We ran r²SCAN on As$_{2}$HgNa$_{4}$ (R$\bar{3}$m) and found that its density is 3.73 g/cm³, its energy above competing phases is -42 meV/atom and its cohesive energy is 2.02 eV/atom.
Experiment gives Bi2Se2Te (R-3m) a density of 7.94 g/cm³ (skippenite, calculated from X-ray cell). We ran rev-vdW-DF2 on skippenite (Bi$_{2}$Se$_{2}$Te) (R$\bar{3}$m) and found that its density is 7.57 g/cm³ and its energy above competing phases is 37 meV/atom.
When K3Sb4O10(BO3) (P-1) is calculated with r²SCAN, the density is 4.54 g/cm³, the energy above competing phases is -11 meV/atom and the cohesive energy is 4.51 eV/atom.
Experimentally, Tl4PbTe3 (I4/mcm) has a density of 9.161 g/cm³ (tetragonal, calculated from measured lattice parameters, X-ray). When Tl4PbTe3 (I4/mcm) is calculated with r²SCAN+rVV10, the density is 9.04 g/cm³, the energy above competing phases is -27 meV/atom and the cohesive energy is 2.90 eV/atom.
When Er$_{2}$Ru$_{2}$Tl (Cmmm) is calculated with r²SCAN, the density is 10.98 g/cm³, the energy above competing phases is 91 meV/atom and the states at Fermi level is 0.69 per eV per atom.
In experiments on HMg2O5P (holtedahlite, P31m), the density is 2.94 g/cm³. We ran PBE on HMg$_{2}$O$_{5}$P (P$\bar{1}$) and found that its density is 2.64 g/cm³, its energy above competing phases is 7 meV/atom and its cohesive energy is 5.07 eV/atom.
When O$_{3}$TaTl (R3m) is calculated with r²SCAN, the density is 10.70 g/cm³, the energy above competing phases is 92 meV/atom and the cohesive energy is 6.10 eV/atom.
When HSnTh (Cmcm) is calculated with r²SCAN, the density is 9.75 g/cm³, the energy above competing phases is 49 meV/atom and the states at Fermi level is 0.58 per eV per atom.